compound & symmetry & system & method & remark & result \\
\hline
YMnIrGe2 & I-4m2 & - & DFT-r2SCAN & - & nearest neighbours (Ge–Ge) 2.47 Å; nearest neighbours (Ir–Ge) 2.49 Å; nearest neighbours (Mn–Ge) 2.49 Å; nearest neighbours (Y–Ge) 3.10 Å \\
Ba8Cu6I2O15 & Fm-3m & - & r2SCAN+U & - & shear modulus 47 GPa; Young's modulus 121 GPa \\
AgMg2AlS4 & I-42m & CB electrons & r2SCAN + spin-orbit coupling & - & Seebeck coefficient at 900 K (doping 1e+18 per cm³) -470 μV/K; Seebeck coefficient at 900 K (doping 1e+19 per cm³) -276 μV/K; Seebeck coefficient at 900 K (doping 1e+20 per cm³) -115 μV/K \\
SmMnSi2 & Cmcm & - & DFT-r2SCAN & - & mean Bader charge (Sm) 1.48 e; mean Bader charge (Mn) 0.26 e; mean Bader charge (Si) -0.87 e \\
Zn0.5625Mg0.4375S0.1875Se0.8125/GaAs0.1875P0.75Sb0.0625 on Ge(110) & - & - & HSE06 + spin-orbit coupling & this method failed a lab check: barrier for electrons & electron barrier from the first layer into the second -0.076 eV \\
HfZr2Ni3PdAs4 & Pm & - & DFT-r2SCAN & - & elastic constant (C11) 206 GPa; elastic constant (C12) 99.3 GPa; elastic constant (C13) 96.4 GPa; elastic constant (C22) 224 GPa; elastic constant (C23) 110 GPa; elastic constant (C33) 254 GPa \\
LaPdIn5 & P4/mmm & - & DFT-r2SCAN & - & interband ε2 (0.5 eV) 49; interband ε2 (0.75 eV) 36; interband ε2 (1 eV) 32; interband ε2 (1.25 eV) 29; interband ε2 (1.5 eV) 32; interband ε2 (2 eV) 22 \\
Sb2ZrO5 & Cmc21 & - & DFT-PBEsol & - & lowest optical phonon at the zone centre (negative if imaginary) 52.97 cm⁻¹; mean electronic relative permittivity 5.784; long-wavelength refractive index (mean over directions) 2.405 \\
SiS2 & P21/c & B_Si center & r2SCAN+rVV10 with HSE06 band edges & - & transition level above valence band (0/-1) 1.48 eV; transition level below conduction band (0/-1) 2.60 eV \\
TaNb2 & P4/mmm & - & DFT-r2SCAN & - & volume 18.0 Å³/atom \\
ordered AlSb0.125As0.875 & F-43m & CB electrons & HSE06 + spin-orbit coupling & - & highest power factor over relaxation time (300 K) 4.7 ×10¹⁰ W/(m K² s); highest power factor over relaxation time (600 K) 18 ×10¹⁰ W/(m K² s); highest power factor over relaxation time (900 K) 38 ×10¹⁰ W/(m K² s) \\
HfTiMnFe & P4mm & - & r2SCAN + spin-orbit coupling & - & orbital moments (spins along a, Mn) -0.012 μB \\
NaPuCl5 & C2/c & - & r2SCAN+U & - & field gradient Vzz (Na) -0.43 ×10²¹ V/m²; field gradient's asymmetry (Na) 0.35; quadrupole coupling size (Na) 1.07 MHz; highest NQR line (Na) 0.545 MHz \\
La2MgCoTe & P4/mmm & - & r2SCAN+rVV10 & - & field gradient Vzz (La) -14.4 ×10²¹ V/m²; field gradient's asymmetry (La) 0.91; quadrupole coupling size (La) 71.9 MHz; highest NQR line (La) 14.0 MHz; field gradient Vzz (Mg) -5.92 ×10²¹ V/m²; field gradient's asymmetry (Mg) 0.00 \\
SrMnIn4 & Cmcm & - & DFT-r2SCAN & - & volume 25.6 Å³/atom \\
β-Ca2SiO4 & - & Mn_Ca center, site 4e at 0.02 0.0 0.3 & r2SCAN with HSE06 band edges & further charges may be stable & transition level below conduction band (+2/+1) 5.96 eV; transition level above valence band (+1/0) 2.03 eV; transition level below conduction band (+1/0) 4.61 eV; transition level above valence band (0/-3) 6.29 eV; transition level below conduction band (0/-3) 0.35 eV \\